Simulation summary

Task: estimate the r2SCAN result for Pd-substituted Cu9Al4 (14 of 36 Cu sites) (remark: it fails the test of stability).
Answer: relative volume of formation -3.76 %, ΔHf -0.463 eV/atom and reaction energy for formation from competing phases 0.070 eV/atom

Q: What does r2SCAN give for BaLa2Ta2N6 in I4/mmm?
A: The hull distance is 25 meV per atom, the E_coh is 6.45 eV/atom, the Fermi-level density of states is 0.04 per eV per atom, the bare Sommerfeld coefficient is 1.0 mJ/(mol K²), the density ρ is 8.05 g/cm^3 and the formation energy with SOC is -1.488 eV/atom.

Task: estimate the r2SCAN result for Fe6BP in C2.
Answer: hull distance 21 meV per atom, E_coh 4.90 eV/atom, Fermi-level density of states 0.53 per eV per atom, bare Sommerfeld coefficient 10.00 mJ/(mol K²) and density ρ 7.33 g/cm^3

Task: estimate the r2SCAN result for Ca2ZnRuO6 in C2/m.
Answer: hull distance 45 meV per atom, E_coh 4.95 eV/atom, Fermi-level density of states 0.44 per eV per atom, bare Sommerfeld coefficient 10.3 mJ/(mol K²) and density ρ 4.95 g/cm^3

Q: What does PET-OMAD-S (machine-learned potential) give for Al3AsSb2 in P3m1?
A: The absolute entropy at 298.15 K is 190.74 J/(mol K).

Task: estimate the r2SCAN result for amorphous Co86Zr14 (remark: a learned potential made the glass; some cells are partly ordered).
Answer: vibrational entropy S_vib at 300 K 3.78 k_B per atom and phonon zero-point energy 34.0 meV per atom

Task: estimate the r2SCAN, harmonic result for YScSi2O7 in P2/c.
Answer: upper-to-lower edge frequency ratio of the lowest phonon band gap (r2SCAN, 1 if no gap) 1.03, DFT-r2SCAN zero point energy 86.2 meV per atom and vibrational entropy S_vib at 298 K (r2SCAN) 173 J/(mol K)

Task: estimate the PBEsol+DMFT result for CoNi (0001) in R-3m (8.0 Å film).
Answer: electronic specific heat coefficient 46.18 mJ/(mol K²)

Q: What does r2SCAN give for Pd4AgAu4 in I4/mmm?
A: The hull distance is 13 meV per atom, the E_coh is 3.76 eV/atom, the Fermi-level density of states is 0.46 per eV per atom, the bare Sommerfeld coefficient is 9.72 mJ/(mol K²), the density ρ is 14.99 g/cm^3 and the formation energy with SOC is -0.109 eV/atom.

Task: estimate the r2SCAN result for BaIrPdGe2 in I-4m2.
Answer: hull distance 47 meV per atom, E_coh 4.87 eV/atom, Fermi-level density of states 0.48 per eV per atom, bare Sommerfeld coefficient 5.65 mJ/(mol K²), density ρ 8.74 g/cm^3 and formation energy with SOC -0.654 eV/atom

Q: What does r2SCAN give for Ti5Ga2Ge in I4/mcm?
A: The hull distance is 55 meV per atom, the E_coh is 4.66 eV/atom, the Fermi-level density of states is 0.61 per eV per atom, the bare Sommerfeld coefficient is 11.44 mJ/(mol K²) and the density ρ is 5.71 g/cm^3.

Task: estimate the r2SCAN+rVV10 result for MnTa2S5 in Cmcm.
Answer: hull distance 132 meV per atom, E_coh 5.50 eV/atom, Fermi-level density of states 0.18 per eV per atom, bare Sommerfeld coefficient 3.36 mJ/(mol K²), density ρ 5.83 g/cm^3 and formation energy with SOC -1.059 eV/atom